Calculated properties

1. Hg1 Pd2 Sb1 (space group Fm-3m, No. 225): r2SCAN meta-GGA unit cell volume (Z = 4) 292.7 Å³, volume per atom 18.29 Å³
2. Ni1 P1 Tm1 (space group F-43m, No. 216): r2SCAN meta-GGA unit cell volume 203.5 Å³, number of formula units Z 4
3. double perovskite Ba2ScTaO6: SevenNet-0 (machine-learned potential) unit cell volume 575.5 Å³, number of formula units Z 4
4. Ge1 Li2 S3 (space group Cmc2_1, No. 36): rSCAN unit cell volume (Z = 4) 491.2 Å³
5. A15 V3Si (space group Pm-3n, No. 223): vdW-DF3-opt2 unit cell volume 101.9 Å³, number of atoms in the cell 8
6. As2 Bi1 Mg3 P1 (space group P-6m2, No. 187): DFT (PBEsol) unit cell volume 203.9 Å³, number of formula units Z 1
7. Al3 Nb1 Pd2 (space group P4/mmm, No. 123): PET-OMAD-S (machine-learned potential) unit cell volume (6 atoms) 89.15 Å³
8. Pd (space group I4/mmm): DFT (PBEsol) unit cell volume (2 atoms) 29.30 Å³